DFT results

Compound; Space group; Functional; Volume [A^3/atom]
monoclinic La8RuRhPt2; P2/m, #10; r2SCAN meta-GGA; 32.8
tetragonal BaSrMo2O6; I4/mmm, #139; r2SCAN+U; 13.2
hexagonal HfMoN2; P-6, #174; r2SCAN-L; 11.6
Ba2ErCu3O6; P4/mmm; r2SCAN meta-GGA; 14.6
tetragonal Hf5RuZn4; P4/mmm, #123; r2SCAN meta-GGA; 17.5
monoclinic CaPbS2; C2/m, #12; r2SCAN meta-GGA; 25.1
monoclinic ZnGaPO; P2_1, #4; r2SCAN+rVV10; 16.0
Hf2CuAuZn8; Immm; r2SCAN meta-GGA; 15.3